Simulation summary

crystal & space group & case & method & remark & result & experiment \\
\hline
V2Ni6Pt & C2/m & - & DFT (r2SCAN) & - & V-site Vzz 0.86 ×10²¹ V/m²; asymmetry parameter η of the V EFG tensor 0.82; V quadrupolar coupling magnitude 1.08 MHz; maximum vanadium nuclear quadrupole resonance (NQR) frequency 0.214 MHz & - \\
BiRb3Se3 & P2_13 & (110)-oriented surface, outermost layer Se, subsurface Rb & r2SCAN+rVV10 & - & calculated E_gap at the surface 1.91 eV & - \\
BaCu4P2 & R-3m & (10-17) surface & DFT (r2SCAN) & - & WF 3.5 eV & - \\
Nb2PbRb2O7 & Imm2 & - & DFT (r2SCAN) & - & mean atomic volume 16 Å^3/atom & - \\
Fe4GdB & P6/mmm & (10-11)-oriented surface, outermost layer Gd, subsurface Fe & DFT (r2SCAN) & - & WF 3.0 eV & - \\
BaBiO3 & Pm-3m & - & DFT (r2SCAN) & - & K0 122 GPa & BaBiO3 (C2/m): bulk modulus = 157 GPa (high-pressure X-ray diffraction) \\
Y2VCo16 & R3m & - & DFT (r2SCAN) & - & free-carrier plasma frequency 2.52 eV; Fermi velocity vF (rms) 1.79 ×10⁵ m/s; ρ0 × λ 19.4 ×10⁻¹⁶ Ω m²; lowest Drude plasma frequency 2.50 eV; largest principal plasma frequency 2.53 eV; product of bulk resistivity and mean free path (ρ0λ) along the optimal axis 18.4 ×10⁻¹⁶ Ω m² & - \\
Mn4AuGeN2 & P-6m2 & - & DFT (r2SCAN) & - & N quadrupolar coupling magnitude 0.204 MHz; maximum nitrogen nuclear quadrupole resonance (NQR) frequency 0.184 MHz & - \\
AlTiTaO6 & P42nm & - & DFT (r2SCAN) & - & Ti quadrupolar coupling magnitude 11.0 MHz; maximum titanium nuclear quadrupole resonance (NQR) frequency 2.13 MHz; Ta-site Vzz -16.4 ×10²¹ V/m²; asymmetry parameter η of the Ta EFG tensor 0.66; Ta quadrupolar coupling magnitude 1255 MHz; maximum tantalum nuclear quadrupole resonance (NQR) frequency 256 MHz & - \\
CaCu4Ga6 & P-6m2 & - & DFT (r2SCAN) & - & mean atomic volume 16 Å^3/atom & - \\
Cu2SrO4 & I4_1/a & H_i & hybrid DFT (HSE06) & - & E(+/0) - E_VBM 1.37 eV; E_CBM - E(+/0) 0.95 eV & - \\
InAlCdO4 & Imma & - & hybrid DFT (HSE06) & - & effective mass of electrons 0.28 m_0 & - \\
LiTiZn2 & Fm-3m & - & DFT-PBEsol & - & formation energy -0.1 eV per atom & - \\
tetragonal VLaO4 & I4_1/amd & - & r2SCAN with HSE06 band edges & only lower bounds & n-type pinning energy below the conduction band minimum -0.92 eV & - \\
KHoS2(10-14) on tetragonal BaTiO3(210) & - & - & r2SCAN+rVV10 & - & work of separation W_sep 1.45 J m⁻²; d_min (film–substrate) 2.24 Å; dipole-induced potential shift at the interface 0.0409 eV & - \\
Al2CuCa & Cmcm & - & DFT (r2SCAN) & - & Ca-site Vzz -2.48 ×10²¹ V/m²; asymmetry parameter η of the Ca EFG tensor 0.95; Ca quadrupolar coupling magnitude 2.44 MHz; maximum calcium nuclear quadrupole resonance (NQR) frequency 0.473 MHz; Cu-site Vzz -1.45 ×10²¹ V/m²; asymmetry parameter η of the Cu EFG tensor 0.53 & - \\